Simulation summary

formula & space group & theory & C33 [GPa] & C44 [GPa] & C66 [GPa] \\
\hline
hexagonal LuMnO3 & No. 185 & rev-vdW-DF2 & 346 & 94.8 & 55.0 \\